## In2Al4P5Sb (P3m1), neutral aluminum vacancy defect (site 1 of 4), 36 atoms per supercell
HSE06 results
calculated highest occupied to lowest unoccupied eigenvalue gap: 0.000 eV

## BaCaMnTe3 (Cmcm), neutral manganese on the tellurium site (6-fold site), 36 atoms per supercell
AK13 results
remark: not the ground state
calculated highest occupied to lowest unoccupied eigenvalue gap: 1.041 eV

## Sn3Ge5Si4 (Cm), carbon substituting for germanium (site 5 of 5), sublattice concentration 1/15
r2SCAN+SOC results
calculated highest occupied to lowest unoccupied eigenvalue gap: 0.000 eV

## palladium(IV) fluoride, two-dimensional (2D) nanosheet
PBEsol results
calculated highest occupied to lowest unoccupied eigenvalue gap: 0.000 eV

## HfS3 (P21/m), Au substituting for S (site 1 of 3), 1 in 24
r2SCAN+rVV10 results
calculated highest occupied to lowest unoccupied eigenvalue gap: 0.000 eV

## ordered In0.25Al0.75As0.5Sb0.5 (P-4m2), neutral arsenic vacancy defect, 32 atoms per supercell
TM results
calculated highest occupied to lowest unoccupied eigenvalue gap: 0.000 eV

## Ga2PBi (I-42d), neutral bismuth vacancy defect, 32 atoms per supercell
WC results
calculated highest occupied to lowest unoccupied eigenvalue gap: 0.000 eV

## LiSc2NbO6 (R3), cobalt substituting for lithium, sublattice concentration 1/4
DD-PBE0 results
calculated highest occupied to lowest unoccupied eigenvalue gap: 2.368 eV
net spin magnetisation per cell: 2 μ_B
largest single-site spin moment (m_max): 1.972 μ_B

## Sn2GeSi (I212121), P substituting for Sn (next to 2 Ge and 2 Sn), 1 in 16
r2SCAN results
calculated highest occupied to lowest unoccupied eigenvalue gap: 0.000 eV

## UCo (I213), Pt substituting for Co, 1 in 16
HSE06 results
calculated highest occupied to lowest unoccupied eigenvalue gap: 0.000 eV

## Li2GeZrSe4 (P2/m), phosphorus substituting for selenium (next to 1 Ge, 3 Li and 2 Zr), sublattice concentration 1/16
BLYP results
calculated highest occupied to lowest unoccupied eigenvalue gap: 0.000 eV

## In2Ga2AsSb3 (P3m1), Se substituting for As, 1 in 4
HSEsol results
calculated highest occupied to lowest unoccupied eigenvalue gap: 0.000 eV

## Ge3Si (C2), neutral Ge vacancy (site 3 of 5), 24-atom cell
MS1 results
calculated highest occupied to lowest unoccupied eigenvalue gap: 0.000 eV

## In7P4AsSb2 (Cm)
r2SCAN+D4 results
calculated highest occupied to lowest unoccupied eigenvalue gap: 0.161 eV

## ordered InP0.5As0.375Sb0.125 (Cm), tin substituting for indium (site 7 of 8), sublattice concentration 1/16
HSE06 results
calculated highest occupied to lowest unoccupied eigenvalue gap: 0.000 eV

## ordered Cd0.6Hg0.4Se0.4Te0.6 (Cm), neutral cadmium vacancy defect (next to 1 Se and 3 Te), 30 atoms per supercell
vdW-DF2 results
calculated highest occupied to lowest unoccupied eigenvalue gap: 0.000 eV

## Cu2HgSiS3Te (Cm), germanium substituting for silicon, sublattice concentration 1/4
LDA results
calculated highest occupied to lowest unoccupied eigenvalue gap: 0.144 eV